Calculated properties

1. Sr-Ag-In-Sn compound Sr2Ag3InSn4 in P-4m2: r2SCAN meta-GGA E above hull 0.0 meV atom⁻¹, cohesive energy E_c 3.16 eV/atom, DOS at E_F 0.24 per eV per atom, unrenormalized Sommerfeld coefficient γ_0 5.6 mJ/(mol K²), density 6.91 g cm⁻³, formation energy with SOC -0.397 eV/atom
2. HfZr3Ru4 in Pmmm: r2SCAN meta-GGA E above hull 1 meV atom⁻¹, cohesive energy E_c 6.83 eV/atom, DOS at E_F 0.22 per eV per atom, unrenormalized Sommerfeld coefficient γ_0 4.16 mJ/(mol K²), density 10.34 g cm⁻³, formation energy with SOC -0.757 eV/atom
3. Sr2Ca4Bi3O2 (strontium calcium bismuth oxide) in I4/mmm: r2SCAN+rVV10 E above hull 112 meV atom⁻¹, cohesive energy E_c 4.18 eV/atom, DOS at E_F 0.41 per eV per atom, unrenormalized Sommerfeld coefficient γ_0 10.6 mJ/(mol K²), density 5.53 g cm⁻³, formation energy with SOC -1.816 eV/atom
4. W-Ru compound W3Ru in Pm-3n: r2SCAN meta-GGA E above hull 123 meV atom⁻¹, cohesive energy E_c 7.44 eV/atom, DOS at E_F 1.03 per eV per atom, unrenormalized Sommerfeld coefficient γ_0 9.68 mJ/(mol K²), density 17.54 g cm⁻³, formation energy with SOC 0.115 eV/atom
5. NbAgIn2 in P4/mmm: r2SCAN meta-GGA E above hull 81 meV atom⁻¹, cohesive energy E_c 3.55 eV/atom, DOS at E_F 0.25 per eV per atom, unrenormalized Sommerfeld coefficient γ_0 2.32 mJ/(mol K²), density 9.23 g cm⁻³
6. NiSnSe4 in Imma: r2SCAN meta-GGA E above hull 77 meV atom⁻¹, cohesive energy E_c 3.30 eV/atom, DOS at E_F 0.20 per eV per atom, unrenormalized Sommerfeld coefficient γ_0 2.82 mJ/(mol K²), density 5.69 g cm⁻³, formation energy with SOC -0.298 eV/atom
7. Ti6IrSb (titanium iridium antimonide) in Pm-3: r2SCAN meta-GGA E above hull 16 meV atom⁻¹, cohesive energy E_c 5.24 eV/atom, DOS at E_F 1.14 per eV per atom, unrenormalized Sommerfeld coefficient γ_0 21.60 mJ/(mol K²), density 7.54 g cm⁻³, formation energy with SOC -0.516 eV/atom
8. Ti-W compound Ti2W7 in P-3m1: r2SCAN meta-GGA E above hull 16 meV atom⁻¹, cohesive energy E_c 7.30 eV/atom, DOS at E_F 0.71 per eV per atom, unrenormalized Sommerfeld coefficient γ_0 14.94 mJ/(mol K²), density 16.15 g cm⁻³, formation energy with SOC -0.054 eV/atom
9. Co-Pd compound Co2Pd in I4/mmm: r2SCAN meta-GGA E above hull 54 meV atom⁻¹, cohesive energy E_c 4.48 eV/atom, DOS at E_F 0.67 per eV per atom, unrenormalized Sommerfeld coefficient γ_0 4.77 mJ/(mol K²), density 9.87 g cm⁻³
10. Sc3As2S in P-3m1: r2SCAN meta-GGA E above hull 12 meV atom⁻¹, cohesive energy E_c 5.25 eV/atom, DOS at E_F 0.29 per eV per atom, unrenormalized Sommerfeld coefficient γ_0 4.14 mJ/(mol K²), density 4.47 g cm⁻³
11. Pt-Au-Bi compound PtAu2Bi4 in Cmmm: r2SCAN+rVV10 E above hull 115 meV atom⁻¹, cohesive energy E_c 3.42 eV/atom, DOS at E_F 0.43 per eV per atom, unrenormalized Sommerfeld coefficient γ_0 7.07 mJ/(mol K²), density 12.51 g cm⁻³, formation energy with SOC 0.060 eV/atom
12. Nb-Ni-Pd compound Nb2Ni9Pd in P4/mmm: r2SCAN meta-GGA E above hull 84 meV atom⁻¹, cohesive energy E_c 5.05 eV/atom, DOS at E_F 0.43 per eV per atom, unrenormalized Sommerfeld coefficient γ_0 12.2 mJ/(mol K²), density 9.53 g cm⁻³
13. YHf2Ru3 in P4/mmm: r2SCAN meta-GGA E above hull 0.0 meV atom⁻¹, cohesive energy E_c 6.65 eV/atom, DOS at E_F 0.29 per eV per atom, unrenormalized Sommerfeld coefficient γ_0 4.14 mJ/(mol K²), density 11.71 g cm⁻³, formation energy with SOC -0.703 eV/atom
14. Ca-Cu-Al compound CaCu2Al2 in I4/mmm: r2SCAN meta-GGA E above hull 65 meV atom⁻¹, cohesive energy E_c 3.68 eV/atom, DOS at E_F 0.43 per eV per atom, unrenormalized Sommerfeld coefficient γ_0 5.10 mJ/(mol K²), density 4.12 g cm⁻³
15. Ni-Pd-Au compound NiPd2Au in R-3m: r2SCAN meta-GGA E above hull 41 meV atom⁻¹, cohesive energy E_c 4.09 eV/atom, DOS at E_F 0.51 per eV per atom, unrenormalized Sommerfeld coefficient γ_0 4.80 mJ/(mol K²), density 13.14 g cm⁻³, formation energy with SOC -0.025 eV/atom
16. YPt2GaSi in P4/nmm: r2SCAN meta-GGA E above hull 0.0 meV atom⁻¹, cohesive energy E_c 5.74 eV/atom, DOS at E_F 0.47 per eV per atom, unrenormalized Sommerfeld coefficient γ_0 5.50 mJ/(mol K²), density 10.83 g cm⁻³, formation energy with SOC -1.127 eV/atom
17. Nd-Mg-Pd compound NdMg2Pd9 in P4/mmm: r2SCAN meta-GGA E above hull 25 meV atom⁻¹, DOS at E_F 0.87 per eV per atom, unrenormalized Sommerfeld coefficient γ_0 24.5 mJ/(mol K²), density 9.82 g cm⁻³
18. Hf-Ir-Al compound Hf6Ir7Al16 in Fm-3m: r2SCAN meta-GGA E above hull 0.0 meV atom⁻¹, cohesive energy E_c 5.92 eV/atom, DOS at E_F 0.52 per eV per atom, unrenormalized Sommerfeld coefficient γ_0 35.4 mJ/(mol K²), density 10.33 g cm⁻³, formation energy with SOC -0.898 eV/atom
19. Heusler Ni2MnSb: r2SCAN meta-GGA E above hull 109 meV atom⁻¹, cohesive energy E_c 3.96 eV/atom, DOS at E_F 0.51 per eV per atom, unrenormalized Sommerfeld coefficient γ_0 4.84 mJ/(mol K²), density 8.91 g cm⁻³, formation energy with SOC -0.186 eV/atom
20. TiPdPtGa in F-43m: r2SCAN meta-GGA E above hull 53 meV atom⁻¹, cohesive energy E_c 5.11 eV/atom, DOS at E_F 0.73 per eV per atom, unrenormalized Sommerfeld coefficient γ_0 6.84 mJ/(mol K²), density 11.55 g cm⁻³, formation energy with SOC -0.772 eV/atom
21. Nb3Ru in Fm-3m: r2SCAN meta-GGA E above hull 14 meV atom⁻¹, cohesive energy E_c 6.63 eV/atom, DOS at E_F 0.57 per eV per atom, unrenormalized Sommerfeld coefficient γ_0 5.36 mJ/(mol K²), density 9.48 g cm⁻³
22. La2BiAs (lanthanum bismuth arsenide) in P6_3/mmc: r2SCAN+rVV10 E above hull 86 meV atom⁻¹, cohesive energy E_c 5.00 eV/atom, DOS at E_F 0.12 per eV per atom, unrenormalized Sommerfeld coefficient γ_0 1.16 mJ/(mol K²), density 7.02 g cm⁻³, formation energy with SOC -1.483 eV/atom
23. Rh-Pd-Cu compound RhPdCu6 in P4/mmm: r2SCAN meta-GGA E above hull 26 meV atom⁻¹, cohesive energy E_c 4.14 eV/atom, DOS at E_F 0.61 per eV per atom, unrenormalized Sommerfeld coefficient γ_0 11.44 mJ/(mol K²), density 9.99 g cm⁻³
24. Ti-Ir-Bi compound Ti4IrBi2 in I4/mcm: r2SCAN meta-GGA E above hull 0.0 meV atom⁻¹, cohesive energy E_c 4.82 eV/atom, DOS at E_F 0.37 per eV per atom, unrenormalized Sommerfeld coefficient γ_0 6.16 mJ/(mol K²), density 9.26 g cm⁻³, formation energy with SOC -0.452 eV/atom